First-principles data

- MnO (Cm), at 6 GPa: r²SCAN distance from oxygen to the furthest atom in its first coordination sphere 2.010 Å, volume change -4.806 %
- Al4SeS3 (Cm): rVV10 minimum optical phonon frequency ω_min at the Γ point (imaginary modes negative) 78.36 cm^-1
- Sr7Ca3 (C2/m): r²SCAN enthalpy of formation 0.00 eV atom⁻¹
- Sr4PSe2 (Cmcm): r2SCAN+rVV10 number of interstitial electrons per formula unit 0.29
- ε-Bi2O3, Fe(Bi): r2SCAN with HSE06 band edges (2+/+) level relative to the valence band maximum 0.85 eV, (2+/+) level's depth below the conduction band minimum 2.42 eV, (+/0) level relative to the valence band maximum 1.26 eV, (+/0) level's depth below the conduction band minimum 2.01 eV, (0/-) level relative to the valence band maximum 2.26 eV
- Cu2CdSiS4 (Pc): HSE calculated band-gap energy (incl. SOC) 2.50 eV [observed: Cu2CdSiS4 (wurtz-stannite, Pmn21): band gap = 2.45 eV (300 K, indirect)]
- Y2Ni4Zn5 (Fmmm): r²SCAN volume 15.7 Å³ per atom
- ScCu12 (I4/mmm): r²SCAN DOS at EF 0.39 per eV per atom
- Bi14MoO24 (I4/m): r²SCAN VB1–VB2 splitting 0.00 eV
- LaOF (100)/VFeSb (110) interface, lattice match 3: r2SCAN+rVV10 ideal work of separation 1.12 J/m², minimum interfacial distance 1.83 Å, interface dipole -2.67 eV
- C6H6NO8PrS (P-1): r2SCAN+rVV10 shortest H–O distance 0.98 Å, shortest H–C distance 1.08 Å, shortest C–O distance 1.24 Å, shortest N–O distance 1.30 Å, nearest-neighbour C–C distance 1.37 Å, shortest O–S distance 1.46 Å
- Y3FeGa3Ge2 (P-62m): r²SCAN intraband plasma frequency 0.55 eV, root-mean-square Fermi velocity 1.51 ×10⁵ m/s, ρλ 303 ×10⁻¹⁶ Ω m², minimum plasma energy ħω_p 0.49 eV, highest plasma frequency ωp in any direction 0.64 eV, figure of merit ρλ along the optimal transport axis 213 ×10⁻¹⁶ Ω m²